{"formula": "Ti3GeC", "sg": "Cmcm", "xc": "r2SCAN+SOC", "volume of the unit cell [Å³]": 277.0, "number of formula units Z": 4}